Compound	Space group	Theory	Total spin moment per formula unit [μB]
TiNb7N12	Pm	DFT (r2SCAN)	0.00
Cr4SiB4	Immm	DFT (r2SCAN)	0.00
U2Ta6N7	Fm-3m	DFT (r2SCAN)	0.00
KGe3As3	Pnma	r2SCANh	0.00